Calculated properties

formula, symmetry, functional, formation energy per atom [eV per atom]
HfLiCs2Sb2, Ibam, r2SCAN+rVV10, -0.64